Ca₈Sb₆Sr in #148 by HSE06 with spin–orbit coupling -> undoped Seebeck coefficient (900 K) 122 μV/K
C₄H₉N₃O₂ in #14 by r2SCAN+rVV10 -> formation energy -0.42 eV per atom
Pnma ThSe2(001) on R-3m RbLaO2(0001) by r2SCAN+rVV10 -> work of separation 0.35 J/m², shortest distance across 3.47 Å
Ca4Au3In in Pmmm by r²SCAN -> states at the Fermi level 0.45 per eV per atom
C₃₂H₃₄N₄O₂ in #2 by r2SCAN+rVV10 -> nearest neighbours (C–H) 1.08 Å, nearest neighbours (C–C) 1.22 Å, nearest neighbours (N–N) 1.27 Å, nearest neighbours (O–N) 1.27 Å, nearest neighbours (C–N) 1.40 Å
BiNa₂SbSe₄ in #11, (101̄) facet by r²SCAN -> surface energy 0.26 J/m²
rocksalt germanium telluride by r2SCAN+rVV10 with the gap of HSE06, with independent particles -> film's extinction coefficient k at 248 nm 2.48, film's refractive index n at 248 nm 0.33
Hf2MnRu in P4/mmm by r²SCAN -> unscreened plasma energy of free electrons 4.77 eV, least unscreened plasma energy over polarisations 4.70 eV, lowest plasmon 16.54 eV, sunlight absorbed by an opaque piece 45 %, daylight through a 10 nm film 28 %, width of hyperbolic range 0.00 eV